{"formula": "ZrTiSbP", "sg": "P-3m1", "xc": "r²SCAN", "resistivity times mean free path along worst axis [×10⁻¹⁶ Ω m²]": 47.6}
{"formula": "Li2NiSi3", "sg": "P63/mmc", "xc": "r²SCAN", "volume [Å³ per atom]": 13}